DFT results

We ran r²SCAN on Ti4Cr2InSn in P-4m2 and found that its density is 6.30 g/cm³, its energy above competing phases is 14 meV/atom, its cohesive energy is 4.14 eV/atom and its states at Fermi level is 0.47 per eV per atom.
We ran r²SCAN on Hf2NiAl3 in R-3m and found that its density is 8.53 g/cm³, its energy above competing phases is 11 meV/atom, its cohesive energy is 5.28 eV/atom and its states at Fermi level is 0.32 per eV per atom.
We ran GGA-PBEsol on NiAg2CuSn2 in No. 71 and found that its density is 9.160 g/cm³, its mean distance to the nearest neighbour is 2.647 Å, its lattice constant a is 3.956 Å, its lattice constant b is 4.180 Å, its lattice constant c is 12.62 Å and its mean distance from the Ag site to its 9 nearest neighbours is 2.776 Å.
When Ca2Pd4AuGa3 in No. 115 is calculated with r²SCAN, the density is 8.00 g/cm³.
We ran r2SCAN+rVV10 on glassy Te0.7Sb0.3 (remark: a learned potential made the glass) and found that its density is 5.888 g/cm³, its Young's modulus is 20.874 GPa, its mean coordination is 2.613, its mean bond length is 2.904 Å and its formation energy is 0.023 eV/atom.
We ran GGA-PBEsol on KSrRhNbO6 in Fddd and found that its density is 5.66 g/cm³, its energy above competing phases is 54 meV/atom and its states at Fermi level is 0.40 per eV per atom.
When V6Rh27Cd17Zn12Ge in No. 42 is calculated with r²SCAN, the density is 10.08 g/cm³, the energy above competing phases is 49 meV/atom, the cohesive energy is 3.76 eV/atom and the states at Fermi level is 0.40 per eV per atom.
We ran r²SCAN on RbInHfO4 in Pm and found that its density is 6.07 g/cm³ and its energy above competing phases is 62 meV/atom.
We ran r²SCAN on ScMgMo in P4/nmm and found that its density is 4.50 g/cm³, its energy above competing phases is -3 meV/atom, its cohesive energy is 3.82 eV/atom and its states at Fermi level is 0.65 per eV per atom.
When TiRhBe2 in No. 225 is calculated with r²SCAN, the density is 6.20 g/cm³, the cohesive energy is 4.93 eV/atom and the states at Fermi level is 0.346 per eV per atom.
When tricalcium dinitride (Ca3N2) in No. 155 is calculated with r²SCAN, the density is 2.71 g/cm³, the energy above competing phases is 207 meV/atom and the cohesive energy is 3.91 eV/atom. In experiments on Ca3N2 (hexagonal), the density is 2.63 g/cm³ (290 K).
We ran r²SCAN on Pt4Cu3Ge in I4/mmm and found that its density is 15.77 g/cm³, its energy above competing phases is 6 meV/atom, its cohesive energy is 5.06 eV/atom and its states at Fermi level is 0.34 per eV per atom.
When GaTiAsO6 in No. 163 is calculated with r2SCAN+rVV10, the density is 5.68 g/cm³, the energy above competing phases is 155 meV/atom and the cohesive energy is 5.23 eV/atom.
When non-crystalline Zr0.51Nb0.49 is calculated with r²SCAN (remark: a learned potential made the glass), the density is 7.335 g/cm³, the mean coordination is 12.614, the mean bond length is 3.109 Å and the formation energy is 0.170 eV/atom.
When B2 MnNi in No. 221 is calculated with r²SCAN, the density is 7.58 g/cm³, the energy above competing phases is -65 meV/atom, the cohesive energy is 4.23 eV/atom and the states at Fermi level is 0.51 per eV per atom.
We ran r2SCAN+rVV10 on glassy Si0.1Sb0.14Te0.61Se0.15 (remark: a learned potential made the glass) and found that its density is 5.248 g/cm³, its Young's modulus is 17.651 GPa, its mean coordination is 2.477, its mean bond length is 2.700 Å and its formation energy is -0.030 eV/atom.
When Mo4C2SiGe in No. 187 is calculated with r²SCAN, the density is 8.092 g/cm³, the mean distance to the nearest neighbour is 2.257 Å, the lattice constant a is 3.122 Å, the lattice constant c is 12.37 Å and the mean distance from the Mo site to its 3 nearest neighbours is 2.129 Å.
When CdMg3S3Te in R3m is calculated with GGA-PBEsol, the density is 3.344 g/cm³, the mean distance to the nearest neighbour is 2.513 Å, the lattice constant a is 8.329 Å, the lattice constant c is 10.14 Å and the mean distance from the Mg site to its 4 nearest neighbours is 2.532 Å.
We ran r2SCAN+rVV10 on NbPTe3Se in No. 2 and found that its density is 5.64 g/cm³, its energy above competing phases is 227 meV/atom, its cohesive energy is 3.65 eV/atom and its states at Fermi level is 0.20 per eV per atom.
When BiCuOSe in P4/nmm is calculated with r²SCAN, the density is 8.80 g/cm³, the energy above competing phases is -9 meV/atom and the cohesive energy is 3.60 eV/atom. In experiments on it, the density is 8.9 g/cm³ (298 K, theoretical density from cell).
We ran r²SCAN on TaPt2B in P6222 and found that its density is 16.60 g/cm³, its energy above competing phases is 440 meV/atom, its cohesive energy is 6.66 eV/atom and its states at Fermi level is 0.58 per eV per atom.
We ran r²SCAN on La8Ge5Te in No. 82 and found that its density is 6.35 g/cm³, its energy above competing phases is 19 meV/atom, its cohesive energy is 4.86 eV/atom and its states at Fermi level is 0.96 per eV per atom.
We ran r²SCAN on amorphous Fe65B28C7 (remark: a learned potential made the glass) and found that its density is 7.012 g/cm³, its mean coordination is 11.455, its mean bond length is 2.377 Å and its formation energy is 0.048 eV/atom.
We ran r2SCAN+U on Cr3O8 in No. 132 and found that its density is 2.08 g/cm³ and its energy above competing phases is 183 meV/atom.